DFT results

[r²SCAN] ordered Rb0.75Na0.25F in I4/mmm: energy above hull = 67 meV/atom, cohesive energy = 3.68 eV/atom, density = 3.65 g/cm³
[r²SCAN] Tl2F3 in C2/m: energy above hull = 59 meV/atom, cohesive energy = 3.28 eV/atom, density = 7.80 g/cm³, formation energy with spin-orbit coupling = -1.864 eV/atom
[r²SCAN] KNa(O2)3 in P-1: energy above hull = 19 meV/atom, cohesive energy = 3.03 eV/atom, density = 2.28 g/cm³
[r2SCAN+rVV10] VS2 in P-6m2: energy above hull = 35 meV/atom, cohesive energy = 4.72 eV/atom, density = 3.32 g/cm³
[r2SCAN+rVV10] RbGaCl4 in Pnma: energy above hull = 0.0 meV/atom, cohesive energy = 3.32 eV/atom, density = 2.79 g/cm³
[r²SCAN] BiAmV2O8 in I-4m2: energy above hull = 1 meV/atom, cohesive energy = 5.61 eV/atom, density = 6.60 g/cm³, formation energy with spin-orbit coupling = -2.528 eV/atom
[r2SCAN+U] NaLi2NpBr8 in P-1: energy above hull = 105 meV/atom, density = 4.01 g/cm³
[r²SCAN] Ca2PaS4 in Pbam: energy above hull = 40 meV/atom, cohesive energy = 5.38 eV/atom, density = 4.18 g/cm³, formation energy with spin-orbit coupling = -2.186 eV/atom
[r²SCAN] Pr6N3S4Cl in Pnma (remark: 4f levels left out): energy above hull = 54 meV/atom, density = 5.39 g/cm³
[r2SCAN+rVV10] BiI2Cl in C2/m: energy above hull = 26 meV/atom, cohesive energy = 2.42 eV/atom, density = 5.14 g/cm³, formation energy with spin-orbit coupling = -0.640 eV/atom
[r²SCAN] Li2P3 in C2/m: energy above hull = 8 meV/atom, cohesive energy = 3.18 eV/atom, density = 2.05 g/cm³
[r2SCAN+U] Zn5Co19O32 in R3m: energy above hull = 0.0 meV/atom, density = 6.18 g/cm³